## FrBiF6 (space group Fm-3m)
G0W0 from r²SCAN (with r²SCAN's spin-orbit coupling added) results
theoretical min. direct gap (G0W0, incl. SOC): 8.45 eV
smallest vertical gap minus band gap by single-shot GW including spin-orbit effects: 0.41 eV

## ilmenite NaBiO3 (space group R-3)
G0W0 with the Bethe-Salpeter equation (from r²SCAN) results
lowest direct exciton energy (G0W0+BSE): 2.72 eV
theoretical electron–hole binding energy counted in the optical gap E$_{opt}$: 0.46 eV